Computed values

Within HSEsol, AgIn5 in I4/mcm is found to have a unit-cell volume of 577.2 Å³ and a number of atoms in the cell of 24.
Sc2CdS4 in Fd-3m was studied in optB88-vdW, where its unit-cell volume (Z = 8) equals 1262 Å³ and its volume per atom equals 22.53 Å³.
L21 ScNi2Sn was studied in PET-OMAD-S (machine-learned potential), where its unit-cell volume equals 235.3 Å³ and its number of atoms in the cell equals 16.
Within r2SCAN, Mg2AlSiB4 in P-6m2 is found to have a unit-cell volume of 87.84 Å³, a number of formula units Z of 1 and a volume per atom of 10.98 Å³.
Within rSCAN, lithium aluminum tetrafluoride (LiAlF4) in P-43m is found to have a unit-cell volume (6 atoms) of 68.38 Å³.
La2Al7 in C2/m was studied in r2SCAN, where its unit-cell volume (Z = 2) equals 382.7 Å³.
Within SCAN, TiNbAl6 in Cmmm is found to have a unit-cell volume of 250.4 Å³ and a number of atoms in the cell of 16.
Ba5Ti4Ge(BO3)10 in R-3 was studied in r²SCAN+rVV10, where its unit-cell volume (hexagonal axes, 150 atoms) equals 1770 Å³.